Simulation summary

According to r²SCAN, AlZnTi<sub>4</sub>N<sub>2</sub> (P-6m2) has a shortest Ti–N bond length of 2.06 Å, a shortest Ti–Zn bond length of 2.80 Å and a shortest Ti–Al bond length of 2.82 Å.